DFT results

r²SCAN+rVV10, harmonic, at constant volume predicts that Cd₂TeSe (space group No. 122) (element: Te) has a harmonic heat capacity at 298 K by r2SCAN of 96.8 J/(mol K).
r²SCAN predicts that Th₄Pt₃Au (space group No. 44) has an energy above hull of 0.0 meV/atom, a cohesive energy of 6.68 eV/atom, a states at Fermi level of 0.64 per eV per atom, an unenhanced Sommerfeld coefficient of 12.16 mJ/(mol K²), a density of 14.1 g/cm³ and a formation energy with spin-orbit coupling of -1.166 eV/atom.
r²SCAN gives Ni2Pt6Ga (space group C2/m) an energy above hull of 26 meV/atom, a cohesive energy of 5.39 eV/atom, a states at Fermi level of 0.61 per eV per atom, an unenhanced Sommerfeld coefficient of 12.96 mJ/(mol K²), a density of 17.56 g/cm³ and a formation energy with spin-orbit coupling of -0.239 eV/atom.
r²SCAN gives Zr5Zn3 (space group Cmmm) an energy above hull of 89 meV/atom, a cohesive energy of 4.26 eV/atom, a states at Fermi level of 0.74 per eV per atom, an unenhanced Sommerfeld coefficient of 13.92 mJ/(mol K²) and a density of 6.89 g/cm³.
r²SCAN gives Ca₂MnPt₄Ga₃ (space group No. 115) an energy above hull of 9 meV/atom, a cohesive energy of 4.78 eV/atom, a states at Fermi level of 0.34 per eV per atom, an unenhanced Sommerfeld coefficient of 8.0 mJ/(mol K²), a density of 10.03 g/cm³ and a formation energy with spin-orbit coupling of -0.894 eV/atom.
PBEsol+DMFT predicts that Cu2Pd8Pt (space group C2/m) has an electronic heat capacity coefficient γ of 40.15 mJ/(mol K²).
r²SCAN gives TaNbMn₂ (space group No. 123) a cohesive energy of 5.26 eV/atom, a states at Fermi level of 0.25 per eV per atom, an unenhanced Sommerfeld coefficient of 2.40 mJ/(mol K²), a density of 11.25 g/cm³ and a formation energy with spin-orbit coupling of -0.061 eV/atom.
r²SCAN predicts that Al2(SeO3)3 (space group P63/m) has an isochoric heat capacity (50 K) of 34 J/(mol K), an isochoric heat capacity (100 K) of 95 J/(mol K), an isochoric heat capacity (200 K) of 190 J/(mol K), an isochoric heat capacity (298 K) of 246 J/(mol K), an isochoric heat capacity (600 K) of 314 J/(mol K) and an isochoric heat capacity (1000 K) of 336 J/(mol K).
r²SCAN predicts that Y₃Ni₄In₇ (space group No. 12) has an energy above hull of 54 meV/atom, a cohesive energy of 3.85 eV/atom, a states at Fermi level of 0.48 per eV per atom, an unenhanced Sommerfeld coefficient of 15.7 mJ/(mol K²) and a density of 7.68 g/cm³.
PBEsol+DMFT gives V₄InC₂As (space group No. 187) an electronic heat capacity coefficient γ of 14.408 mJ/(mol K²).
r²SCAN+rVV10 gives Fr₂RbAs (space group No. 194) an energy above hull of 0.0 meV/atom, a states at Fermi level of 0.04 per eV per atom, an unenhanced Sommerfeld coefficient of 0.40 mJ/(mol K²), a density of 5.34 g/cm³ and a formation energy with spin-orbit coupling of -0.411 eV/atom.
r²SCAN gives Mn₄Fe₃Ga₂ (space group No. 2) an energy above hull of 83 meV/atom, a cohesive energy of 3.68 eV/atom, a states at Fermi level of 0.51 per eV per atom, an unenhanced Sommerfeld coefficient of 10.80 mJ/(mol K²) and a density of 7.27 g/cm³.
harmonic phonons (r²SCAN, with PBEsol+U's Born charges) gives Fe₆WO₁₂ (space group No. 148) a ratio of the lowest phonon gap's upper edge to its lower (1 if there is no gap) by r2SCAN of 1.17, a zero-point energy by r2SCAN of 65.8 meV per atom, a vibrational entropy at 298 K by r2SCAN of 353 J/(mol K), a harmonic heat capacity at 298 K by r2SCAN of 367 J/(mol K) and a harmonic heat capacity per volume at 298 K by r2SCAN of 3.13 MJ/(m³·K).
a learned potential, harmonic, on a structure that the potential relaxed and DFT didn't gives Fe-langasite Sr₃Fe₃TaSi₂O₁₄ a ratio of the lowest phonon gap's upper edge to its lower (1 if there is no gap) by a learned potential of 1.03, a zero-point energy by a learned potential of 72.5 meV per atom and a vibrational entropy at 298 K by a learned potential of 467 J/(mol K).
r²SCAN+rVV10 gives CoAuTe₄ (space group No. 10) an energy above hull of 6 meV/atom, a cohesive energy of 3.26 eV/atom, a states at Fermi level of 0.25 per eV per atom, an unenhanced Sommerfeld coefficient of 3.54 mJ/(mol K²), a density of 8.38 g/cm³ and a formation energy with spin-orbit coupling of -0.124 eV/atom.
r²SCAN predicts that Y₂MgPd₂ (space group No. 127) has an energy above hull of 2 meV/atom, a cohesive energy of 4.41 eV/atom, a states at Fermi level of 0.71 per eV per atom, an unenhanced Sommerfeld coefficient of 8.35 mJ/(mol K²) and a density of 6.19 g/cm³.